Calculated properties

With DFT-r2SCAN, we obtain for D1a WNi4 a density of 12.24 g/cm^3, an energy relative to the most stable decomposition products of -7 meV atom⁻¹, an energy of cohesion of 5.38 eV/atom and a DOS at the Fermi level of 0.87 per eV per atom. Calculations on monoclinic PdNb2S5 in #12 with r²SCAN+rVV10 yield a density of 5.00 g/cm^3, an energy relative to the most stable decomposition products of 0 meV atom⁻¹, an energy of cohesion of 5.22 eV/atom and a DOS at the Fermi level of 0.24 per eV per atom. In the lab, HgO (Pnma) shows a cohesive energy of 401.32 kJ/mol (298 K). In the lab, HgO (montroydite, Pnma) shows a density of 11.1 g/cm³. With r²SCAN+rVV10, we obtain for orthorhombic HgO in #57 a density of 10.61 g/cm^3, an energy relative to the most stable decomposition products of 78 meV atom⁻¹ and an energy of cohesion of 2.17 eV/atom. With DFT-r2SCAN, we obtain for orthorhombic SrBeF4 in #62 a density of 3.94 g/cm^3 and an energy relative to the most stable decomposition products of 13 meV atom⁻¹. Calculations on rhombohedral GeC in #166 (+2.4% biaxial strain in the (0001) plane) with GFN1-xTB (tight binding) yield a volume per atom of 13.4 Å^3/atom. Calculations on Sr2Mo2Ni15 in R-3m with DFT-r2SCAN yield a net spin moment of 0.32 Bohr magnetons per atom. With LDA+SOC, we obtain for rock-salt BaTe in #225 a computed band-gap energy of 1.26 eV. Calculations on orthorhombic ordered YIn1.5Al0.5N3 in #38 with DFT-PBEsol yield a me* of 0.12 mₑ.